| compound | symmetry | theory | result |
|---|---|---|---|
| Ne (neon) | Fm-3m | PET-OMat-S+D3(BJ) (machine-learned potential) | conventional cell volume 80.66 Å³; number of atoms in the cell 4 |
| NaAgH2O2 | Pm | DFT (PBEsol) | conventional cell volume (6 atoms) 62.76 Å³; volume per atom 10.46 Å³ |
| DyS2 (dysprosium disulfide) | P21/c | r2SCAN+rVV10 | unit-cell volume (Z = 4) 237.1 Å³; volume per atom 19.76 Å³ |
| AuInGeSe4 | I-4 | PET-OMat-S (machine-learned potential) | unit cell volume (Z = 2) 381.4 Å³ |
| K2Cu(CO3)2 | Fdd2 | r2SCAN+U | unit cell volume (88 atoms) 1233 Å³ |
| RuPd6Pt9P2 | C2/m | r2SCAN meta-GGA | volume of the unit cell (Z = 2) 536.8 Å³ |
| Zr3Pt3GeSi2 | Imm2 | PET-OMat-S (machine-learned potential) | volume of the unit cell 349.0 Å³; number of formula units Z 2 |
| HgSc2SeTe3 | P1 | PET-OMat-S (machine-learned potential) | cell volume V 253.6 Å³; number of atoms in the cell 7 |
| TiTe2 | R3m | r2SCAN+D4 | cell volume V (hexagonal axes, 9 atoms) 254.2 Å³; volume per atom 28.24 Å³ |
| Rb2Na2Pb4SbAs3 | Cm | r2SCAN meta-GGA | conventional cell volume (24 atoms) 796.5 Å³ |
| 2H-aluminum nitride | - | AM05 | cell volume V (Z = 2) 41.83 Å³ |
| AgCo7 | P-6m2 | SevenNet-l3i5 (machine-learned potential) | cell volume V (8 atoms) 95.95 Å³ |
| LiRbHgTe | F-43m | SCAN | conventional cell volume 513.3 Å³; number of atoms in the cell 16 |
| Zn3TeS2 | Cc | r2SCANh | unit cell volume 534.7 Å³; number of formula units Z 4; volume per atom 22.28 Å³ |
| NaLi2LaBi2 | P-3m1 | optB88-vdW | volume of the unit cell 156.8 Å³; number of formula units Z 1 |
| Y2Cu6B | Fm-3m | vdW-DF2 | cell volume (Z = 4) 593.3 Å³ |
| MgScPdCu | F-43m | DFT (PBEsol) | unit cell volume (Z = 4) 259.0 Å³; volume per atom 16.19 Å³ |
| CsMn4S8 | R-3m | r2SCAN+rVV10 | unit cell volume (hexagonal axes) 1009 Å³; number of atoms in the cell 39 |
| ScZn2In | P4/mmm | OFR2 | cell volume V 71.62 Å³; number of formula units Z 1 |
| In2Te | Cmcm | r2SCAN meta-GGA | unit cell volume 369.1 Å³; number of atoms in the cell 12 |
| half-Heusler MgAuSn | F-43m | PET-MAD-S 1.6 (machine-learned potential) | volume of the conventional unit cell (12 atoms) 267.4 Å³; volume per atom 22.29 Å³ |
| Zn3Ta2O8 | C2/c | HSE06 hybrid DFT | volume of the conventional unit cell 643.2 Å³; number of formula units Z 4 |
| TcRhGa2 | Fm-3m | r2SCAN meta-GGA | volume of the unit cell (Z = 4) 220.2 Å³ |
| C10Cl8 (octachloronaphthalene) | P21/c | rVV10 | unit cell volume 639.1 Å³; number of formula units Z 2 |